{"compound": "BiIn2Sb", "space_group": "I-42d", "method": "r2SCAN+rVV10", "crystal elongation from the Wulff construction": 1.02, "Wulff shape flatness": 1, "area-weighted mean surface energy from the Wulff construction [J m-2]": 0.499, "energy of formation for a particle 5 nanometres in size [eV per atom]": 0.025, "degree of sphericity of the equilibrium crystal habit": 0.94}
{"compound": "CaMnP2O7", "space_group": "P-1", "method": "r2SCAN+U", "crystal elongation from the Wulff construction": 1.082, "Wulff shape flatness": 1.52, "relative area of the most exposed facet family in the Wulff construction [%]": 28, "area-weighted mean surface energy from the Wulff construction [J m-2]": 0.54, "energy of formation for a particle 5 nanometres in size [eV per atom]": -2.727, "degree of sphericity of the equilibrium crystal habit": 0.84}